Sr3P4(110) (Fdd2) on top of AlAs(110) (F-43m); r2SCAN+rVV10; interface separation energy: 0.79 J/m2; minimum atom–atom distance between film and substrate: 2.36 Å; interface dipole barrier: -1.19 eV
MgSn3 (space group Pm-3m); r²SCAN; bare conduction-electron plasma energy E_p: 7.52 eV; first (lowest) plasmon energy: 13.15 eV; −ε′/ε″ (633 nm): 2.6; solar absorptivity of the opaque material: 13 %; luminous transmittance of a 10 nm thick film: 16 %; average interband contribution to Im(ε) in the 800–2500 nm range: 100
Pd12Pt3In (space group P4/mmm); r2SCAN + SOC; magnetocrystalline anisotropy constant: -0.37 MJ/m³; magneto-crystalline anisotropy energy E_MCA: -0.056 meV per magnetic atom; magnetization due to electron spin: 0.12 T
RbNaPdSb2 (space group Cmcm); r2SCAN+rVV10; number of electrons in occupied 5p states per Sb atom: 3.8; centre of gravity of the occupied Sb 5p states with respect to the Fermi energy: -2.46 eV
BaZn2Sb2 (space group Pnma), n-type conduction; r2SCAN + SOC (remark: The undoped crystal's own electrons and holes change the coefficient by 10 μV/K or more up to 10¹⁹ per cm³ at 300 K, up to 10²⁰ at 600 K and up to 10²⁰ at 900 K, and the second set's often at heavier doping and lower temperature too. Those values hang on the overlap, and on giving electrons and holes the same relaxation time. r2SCAN can close a real gap. HSE06 gives these bands a gap of 0.05 eV); thermoelectric power (TEP) at 600 K with doping of 1e+18 per cubic centimetre: -58 μV K⁻¹; thermoelectric power (TEP) at 600 K with doping of 1e+19 per cubic centimetre: -73 μV K⁻¹; thermoelectric power (TEP) at 600 K with doping of 1e+20 per cubic centimetre: -112 μV K⁻¹; thermoelectric power (TEP) at 600 K with doping of 1e+21 per cubic centimetre: -40 μV K⁻¹
PrGa2 (space group P6/mmm); r²SCAN (remark: metallic, and in good metals electrons carry most of the heat); bulk modulus divided by modulus of rigidity: 1.25; speed of sound (longitudinal): 4.83 km s⁻¹; transverse speed of sound: 3.01 km s⁻¹; mean sound speed: 3.31 km s⁻¹; Debye temperature: 347 K; minimum phonon thermal conductivity: 0.75 W/m·K
Na4CuPd3O8 (space group C2/m); r2SCAN+U; number of electrons in occupied 3d states per Cu atom: 9.2; VBM-referenced center of mass of the occupied Cu 3d partial DOS: -4.13 eV; number of electrons in occupied 4d states per Pd atom: 8.1; VBM-referenced center of mass of the occupied Pd 4d partial DOS: -3.36 eV; number of electrons in occupied 2p states per O atom: 5.0; VBM-referenced center of mass of the occupied O 2p partial DOS: -3.39 eV
Rb2BaZn2Se4 (space group C2/m); r2SCAN+rVV10; conduction-band effective mass: 0.26 m_e
K2SnCl2I4 (space group C2/m); r²SCAN; mean bond length between the Sn site and its 2 nearest neighbours: 2.489 Å
TaCr2 (space group Fd-3m); r²SCAN; resistivity ρ at 300 K: 38.0 uOhm cm
NaScS2 (space group R-3m); r²SCAN; net spin moment: 0.00 μB/atom
TaW4Mo (space group P2_1/m); r²SCAN; number of electrons in occupied 5d states per Ta atom: 3.9; centre of gravity of the occupied Ta 5d states with respect to the Fermi energy: -2.58 eV; number of electrons in occupied 5d states per W atom: 4.9; centre of gravity of the occupied W 5d states with respect to the Fermi energy: -2.93 eV; number of electrons in occupied 4d states per Mo atom: 5.3; centre of gravity of the occupied Mo 4d states with respect to the Fermi energy: -2.62 eV
CsAsP2Se7 (space group C2); r2SCAN+rVV10; number of electrons in occupied 4p states per Se atom: 4.4; VBM-referenced center of mass of the occupied Se 4p partial DOS: -2.35 eV
Hg2GeSiAs4 (space group I-4), at 300 K; r2SCAN+rVV10; cubic anharmonic force as a percentage of the harmonic force at classical thermal displacements: 19; percent 4-phonon contribution to τ⁻¹ of heat-carrying phonons: 35; coherence contribution to lattice thermal conductivity in percent: 7
YIr6Ge3Si (space group P-6m2); r²SCAN; Si-site field-gradient asymmetry parameter: 0.00
In2Se (space group I4_1/amd); r2SCAN+rVV10; optical absorption per unit volume of a small spherical particle in water between 400 and 700 nm: 9.7 μm²/μm³; optical absorption per unit volume of a small spherical particle in water between 700 and 1350 nm: 3.7 μm²/μm³
KCu3As2 (space group C2/m); r2SCAN+rVV10, harmonic; lowest zone-centre optical mode frequency calculated with r2SCAN (negative if imaginary): 63 1/cm; highest Γ-point phonon frequency without LO-TO splitting (r2SCAN): 238 1/cm; DFT (r2SCAN) frequency of the lowest-lying period-doubling lattice mode (imaginary taken as negative): 32 1/cm; wavenumber of the largest imaginary mode at the r²SCAN level (written as negative, 0 if absent): 0 1/cm; highest lattice vibrational frequency from the r2SCAN meta-GGA: 245 1/cm; phonon DOS centroid (r2SCAN): 143 1/cm
C13H15Cl2NO3Ru (space group P-1); r2SCAN+rVV10; number of electrons in occupied 2p states per C atom: 2.8; VBM-referenced center of mass of the occupied C 2p partial DOS: -5.28 eV; number of electrons in occupied 2p states per O atom: 4.8; VBM-referenced center of mass of the occupied O 2p partial DOS: -4.15 eV; number of electrons in occupied 3p states per Cl atom: 5.5; VBM-referenced center of mass of the occupied Cl 3p partial DOS: -2.30 eV
Au2Zn2Al (space group Pmmn); r²SCAN; 11 component of the elastic stiffness tensor in Voigt notation: 152 GPa; 12 component of the elastic stiffness tensor in Voigt notation: 80.6 GPa; 13 component of the elastic stiffness tensor in Voigt notation: 94.8 GPa; 22 component of the elastic stiffness tensor in Voigt notation: 147 GPa; 23 component of the elastic stiffness tensor in Voigt notation: 97.2 GPa; 33 component of the elastic stiffness tensor in Voigt notation: 118 GPa
La2GeP (space group Cmcm), (010) face; r²SCAN; surface energy σ: 0.73 J/m2
ordered Sn0.25Si0.25Ge0.5 (space group Pm); GGA-PBEsol; average volume per atom: 24.9 A^3/atom
gamma-Ge3N4 (space group Fd-3m), interstitial H; HSE; E(1-/1+) - E_VBM: 2.79 eV; E_CBM - E(1-/1+): 0.65 eV
ZnCo3F8 (space group C222); r2SCAN+U; rigidity modulus: 23.0 GPa; E: 61.0 GPa; transverse contraction ratio: 0.33; density: 4.16 g cm⁻³; incompressibility K: 56.8 GPa; elastic anisotropy (universal index): 0.45
CoO2 (space group C2/m); r2SCAN+U+rVV10; 44 component of the elastic stiffness tensor in Voigt notation: 11.6 GPa; 55 component of the elastic stiffness tensor in Voigt notation: 13.5 GPa; 66 component of the elastic stiffness tensor in Voigt notation: 122 GPa; 15 component of the elastic stiffness tensor in Voigt notation: 5.2 GPa; 25 component of the elastic stiffness tensor in Voigt notation: -5.1 GPa; 35 component of the elastic stiffness tensor in Voigt notation: 0.1 GPa
Ca2LaNi (space group Cmcm); r²SCAN; Ca 3d contribution to N(E_F) in states per eV per Ca atom: 0.54; La 5d contribution to N(E_F) in states per eV per La atom: 1.60; La 4f contribution to N(E_F) in states per eV per La atom: 0.086; Ni 3d contribution to N(E_F) in states per eV per Ni atom: 0.24
Y4NSeS2 (space group P2/m); r²SCAN; Y 4d contribution to N(E_F) in states per eV per Y atom: 0.60; N 2p contribution to N(E_F) in states per eV per N atom: 0.066; Se 4p contribution to N(E_F) in states per eV per Se atom: 0.051; S 3p contribution to N(E_F) in states per eV per S atom: 0.078
Fr2LiGdAt6 (space group Fm-3m); r2SCAN+rVV10; number of electrons in occupied 5d states per Gd atom: 1.9; VBM-referenced center of mass of the occupied Gd 5d partial DOS: -2.27 eV; number of electrons in occupied 4f states per Gd atom: 7.1; VBM-referenced center of mass of the occupied Gd 4f partial DOS: -4.94 eV; number of electrons in occupied 6p states per At atom: 5.5; VBM-referenced center of mass of the occupied At 6p partial DOS: -1.37 eV
hexagonal GaTe (space group P63/mmc), Ga 2p3/2 core level; HSE; binding energy with respect to the top of the valence band: 1114.41 eV
W2B3 (space group Imm2); r²SCAN; plasma energy ħω_p: 5.61 eV; root mean square (RMS) electron velocity on the Fermi surface: 6.81 ×10⁵ m/s; ρ·λ: 11.0 ×10⁻¹⁶ Ω m²; min. plasma freq.: 5.40 eV; largest principal plasma frequency: 5.80 eV; figure of merit ρλ along the optimal transport axis: 10.0 ×10⁻¹⁶ Ω m²
TiV3Co2AlB12 (space group Imm2); r²SCAN; formation energy: -0.60 eV per atom
CaNi4AsP2 (space group P4/mmm); r2SCAN+rVV10; density of states within about 0.2 eV of the Fermi energy: 0.588 states/eV per atom
tilasite (CaMg(AsO4)F), La_{Ca}; r2SCAN with HSE06 band edges; unpaired-spin count for q = +1: 0.00; unpaired-spin count for q = 0: 1; unpaired-spin count for q = -1: 0.00